DFT results

Task: estimate the MVS result for ScIrFeB2 (I-4m2) (remark: another spin order may be lower).
Answer: magnetic moment 2.49 μB per formula unit

Task: estimate the DFT-r2SCAN result for NaCl-type holmium arsenide (remark: 4f moments left out).
Answer: magnetic moment 0.00 μB per formula unit

Q: What does r²SCAN+U+rVV10 give for Cu(IO3)2 (copper iodate) (P21)?
A: The magnetic moment is 0.00 μB per formula unit.

Q: What does r²SCAN+U give for Np2PuO6 (Immm)?
A: The magnetic moment is 0.00 μB per formula unit.

Task: estimate the r²SCAN+U result for LiNbO3-type manganese metastannate.
Answer: magnetic moment 0.00 μB per formula unit

Q: What does DFT-PBEsol give for C2RuTa (P4/mmm)?
A: The magnetic moment is 0.35 μB per formula unit.

Q: What does DFT-r2SCAN give for Ag3Cu2F7 (Cmmm)?
A: The magnetic moment is 0.00 μB per formula unit.

Task: estimate the DFT-r2SCAN result for CPRu2Y (Cmcm).
Answer: magnetic moment 0.00 μB per formula unit

Task: estimate the PBE+U result for Cs2AgNiF6 (R-3m) (remark: another spin order may be lower).
Answer: magnetic moment 1.0 μB per formula unit

Q: What does DFT-r2SCAN give for Ti2TaO2N (P3121)?
A: The magnetic moment is 0.00 μB per formula unit.

Q: What does DFT-r2SCAN give for KCrO2 (Cmcm)?
A: The magnetic moment is 0.00 μB per formula unit.

Task: estimate the DFT-PBE result for Bi2O7Si2 (P-3).
Answer: magnetic moment 0.00 μB per formula unit

Q: What does DFT-r2SCAN give for AlPd2Sr2 (Immm)?
A: The magnetic moment is 0.00 μB per formula unit.

Task: estimate the DFT-PBEsol result for PRh2Si (P21/m).
Answer: magnetic moment 0.00 μB per formula unit

Task: estimate the DFT-HSE06 result for TiMo2Co (Imm2) (remark: another spin order may be lower).
Answer: magnetic moment 1.58 μB per formula unit

Task: estimate the DFT-PBEsol result for Ir5RhCo4 (Amm2) (remark: another spin order may be lower).
Answer: magnetic moment 4.21 μB per formula unit

Task: estimate the DFT-r2SCAN result for Ag3F12Fe3O3Sc2 (R32).
Answer: magnetic moment 0.00 μB per formula unit

Q: What does r²SCAN+rVV10 give for RbSbSeS (Cc)?
A: The magnetic moment is 0.00 μB per formula unit.

Task: estimate the HSE12 result for CoCu7 (Fm-3m) (remark: not the ground state).
Answer: magnetic moment 2.10 μB per formula unit

Task: estimate the DFT-PBEsol result for AgBaPd (P63/mmc).
Answer: magnetic moment 0.00 μB per formula unit

Q: What does HSEsol give for EuMg2Sb2 (P-3m1) (remark: in its own antiferromagnetic order)?
A: The magnetic moment is 0.00 μB per formula unit.

Task: estimate the DFT-r2SCAN result for BaPdGa (Pnma).
Answer: magnetic moment 0.00 μB per formula unit

Q: What does r²SCAN+rVV10 give for YBiHfO5 (Pbca)?
A: The magnetic moment is 0.00 μB per formula unit.

Task: estimate the r²SCAN+rVV10 result for CsHf10Te4 (P4/mmm).
Answer: magnetic moment 0.00 μB per formula unit